First-principles data

Within r2SCAN+U, LiTlNpF₆ [P3̄1c] is found to have an average net Bader charge per Li atom of 0.92 e, an average net Bader charge per Tl atom of 0.92 e, an average net Bader charge per Np atom of 2.77 e and an average net Bader charge per F atom of -0.77 e.
RbCrP₂Se₃S₄ [C2] was studied in r2SCAN+rVV10, where its average net Bader charge per Rb atom equals 0.85 e, its average net Bader charge per Cr atom equals 1.37 e, its average net Bader charge per P atom equals 1.14 e, its average net Bader charge per Se atom equals -0.41 e and its average net Bader charge per S atom equals -0.82 e.
Within r2SCAN, HfZr₂Mn₉ [P3m1] is found to have an average net Bader charge per Hf atom of 1.15 e, an average net Bader charge per Zr atom of 1.23 e and an average net Bader charge per Mn atom of -0.40 e.
Within r2SCAN, Zn(N3)2 [C2] is found to have an average net Bader charge per Zn atom of 1.30 e and an average net Bader charge per N atom of -0.22 e.
Within r2SCAN+U, Pr₃Mn₂Sb₃O₁₄ [R3̄m] is found to have an average net Bader charge per Pr atom of 2.26 e, an average net Bader charge per Mn atom of 1.55 e, an average net Bader charge per Sb atom of 3.07 e and an average net Bader charge per O atom of -1.36 e.
Rb₂NaCuBr₅ [Cmc2₁] was studied in r2SCAN+U+rVV10, where its average net Bader charge per Rb atom equals 0.84 e, its average net Bader charge per Na atom equals 0.87 e, its average net Bader charge per Cu atom equals 0.77 e and its average net Bader charge per Br atom equals -0.66 e.
Within r2SCAN, Mg₄PtAu [R3̄m] is found to have an average net Bader charge per Mg atom of 1.50 e, an average net Bader charge per Pt atom of -3.27 e and an average net Bader charge per Au atom of -2.75 e.
Within r2SCAN+rVV10, NbSe3 [P21/m] is found to have an average net Bader charge per Nb atom of 1.67 e and an average net Bader charge per Se atom of -0.56 e.
Within r2SCAN, Sc₆SbP₂S₃ [C2/m] is found to have an average net Bader charge per Sc atom of 1.66 e, an average net Bader charge per Sb atom of -1.53 e, an average net Bader charge per P atom of -1.90 e and an average net Bader charge per S atom of -1.54 e.
Within r2SCAN, NaCl-type InAs is found to have an average net Bader charge per In atom of 0.84 e and an average net Bader charge per As atom of -0.84 e.
Within r2SCAN, TiVP [Pnma] is found to have an average net Bader charge per Ti atom of 1.28 e, an average net Bader charge per V atom of 0.62 e and an average net Bader charge per P atom of -1.90 e.
C₁₅H₁₀ClNO₂ [P1̄] was studied in r2SCAN+rVV10, where its average net Bader charge per C atom equals 0.21 e, its average net Bader charge per H atom equals 0.08 e, its average net Bader charge per O atom equals -1.18 e, its average net Bader charge per N atom equals -1.31 e and its average net Bader charge per Cl atom equals -0.24 e.
Mg₅Au₂ [C2/c] was studied in r2SCAN, where its average net Bader charge per Mg atom equals 1.45 e and its average net Bader charge per Au atom equals -3.62 e.
Within r2SCAN+rVV10, K2PbTh2Te6 [C2/m] is found to have an average net Bader charge per K atom of 0.80 e, an average net Bader charge per Pb atom of 0.80 e, an average net Bader charge per Th atom of 2.06 e and an average net Bader charge per Te atom of -1.09 e.
Within r2SCAN, Co₈Ge [I4/mmm] is found to have an average net Bader charge per Co atom of 0.02 e and an average net Bader charge per Ge atom of -0.15 e.
Within r2SCAN, MnPt4 [C2/m] is found to have an average net Bader charge per Mn atom of 1.13 e and an average net Bader charge per Pt atom of -0.28 e.
TaNb₆V [Cmmm] was studied in r2SCAN, where its average net Bader charge per Ta atom equals -0.28 e, its average net Bader charge per Nb atom equals 0.00 e and its average net Bader charge per V atom equals 0.26 e.
Ag₂Cu₃F₈ [P1̄] was studied in r2SCAN+U, where its average net Bader charge per Ag atom equals 0.82 e, its average net Bader charge per Cu atom equals 1.42 e and its average net Bader charge per F atom equals -0.74 e.
V₂CrB₂ [P4/mbm] was studied in r2SCAN, where its average net Bader charge per V atom equals 1.11 e, its average net Bader charge per Cr atom equals 0.28 e and its average net Bader charge per B atom equals -1.25 e.
CrRhZnGa [F4̄3m] was studied in r2SCAN, where its average net Bader charge per Cr atom equals 0.69 e, its average net Bader charge per Rh atom equals -0.97 e, its average net Bader charge per Zn atom equals 0.16 e and its average net Bader charge per Ga atom equals 0.12 e.
Within r2SCAN, Li₄Sc₃InS₈ [R3̄m] is found to have an average net Bader charge per Li atom of 0.91 e, an average net Bader charge per Sc atom of 1.89 e, an average net Bader charge per In atom of 1.47 e and an average net Bader charge per S atom of -1.35 e.
Within r2SCAN, Bi₃HfNbO₉ [P2₁] is found to have an average net Bader charge per Bi atom of 1.98 e, an average net Bader charge per Hf atom of 2.70 e, an average net Bader charge per Nb atom of 2.83 e and an average net Bader charge per O atom of -1.28 e.
Within r2SCAN, U₃Cu₃Sb₄ [I4̄3d] is found to have an average net Bader charge per U atom of 1.48 e, an average net Bader charge per Cu atom of -0.41 e and an average net Bader charge per Sb atom of -0.81 e.
Ba4AgBi3O12 [Im-3m] was studied in r2SCAN, where its average net Bader charge per Ag atom equals 1.01 e, its average net Bader charge per Ba atom equals 1.62 e, its average net Bader charge per Bi atom equals 2.47 e and its average net Bader charge per O atom equals -1.24 e.
Within r2SCAN, Y₄Ir₃Cu [P4/mmm] is found to have an average net Bader charge per Y atom of 1.66 e, an average net Bader charge per Ir atom of -1.90 e and an average net Bader charge per Cu atom of -0.94 e.
NbSe₅ [Cmcm] was studied in r2SCAN+rVV10, where its average net Bader charge per Nb atom equals 1.61 e and its average net Bader charge per Se atom equals -0.32 e.
Cd₃BeSe₄ [P4̄3m] was studied in r2SCAN+rVV10, where its average net Bader charge per Cd atom equals 0.80 e, its average net Bader charge per Be atom equals 1.64 e and its average net Bader charge per Se atom equals -1.01 e.
K3CeAc2Se6 [C2/m] was studied in r2SCAN+rVV10, where its average net Bader charge per K atom equals 0.80 e, its average net Bader charge per Ce atom equals 1.83 e, its average net Bader charge per Ac atom equals 2.00 e and its average net Bader charge per Se atom equals -1.37 e.
Pt₉In₂Sn [P4/mmm] was studied in r2SCAN, where its average net Bader charge per Pt atom equals -0.39 e, its average net Bader charge per In atom equals 1.14 e and its average net Bader charge per Sn atom equals 1.24 e.
MnPS₃ [P3̄1m] was studied in r2SCAN+rVV10, where its average net Bader charge per Mn atom equals 1.26 e, its average net Bader charge per P atom equals 1.29 e and its average net Bader charge per S atom equals -0.85 e.
Sc4CoPd2Ag [R-3m] was studied in r2SCAN, where its average net Bader charge per Sc atom equals 1.54 e, its average net Bader charge per Co atom equals -1.35 e, its average net Bader charge per Pd atom equals -1.81 e and its average net Bader charge per Ag atom equals -1.22 e.
Rb₂LiBS₃ [C2] was studied in r2SCAN+rVV10, where its average net Bader charge per Rb atom equals 0.82 e, its average net Bader charge per Li atom equals 0.88 e, its average net Bader charge per B atom equals 1.72 e and its average net Bader charge per S atom equals -1.41 e.